First-principles data

cubic rubidium calcium tribromide by DFT (PBEsol) => unit cell volume 177.1 Å³, number of formula units Z 1
AgW (space group Pm-3m, #221) by DFT (PBE) => unit cell volume (Z = 1) 33.21 Å³, volume per atom 16.61 Å³
HfNb<sub>2</sub>Mo (space group P4/mmm, #123) by PET-MAD-S 1.6 (machine-learned potential) => unit cell volume 73.88 Å³, number of atoms in the cell 4
Zn<sub>5</sub>SSe<sub>4</sub> (space group I-4m2, #119) by DFT (PBEsol) => unit cell volume 434.0 Å³, number of formula units Z 2
Li3NbO4 (space group I4/mmm) by PET-OMat-S (machine-learned potential) => unit cell volume 148.0 Å³, number of formula units Z 2
Pd3Ge (space group P63/mmc) by DFT (PBEsol) => unit cell volume 115.8 Å³, number of formula units Z 2
Ga<sub>3</sub>AlAs<sub>4</sub> (space group Pmm2, #25) by CHGNet 0.3.0 (machine-learned potential) => unit cell volume 190.0 Å³, number of formula units Z 1
HfTi3O8 (space group R-3m) by MACE-MPA-0 (machine-learned potential) => unit cell volume (hexagonal axes) 351.9 Å³, number of formula units Z 3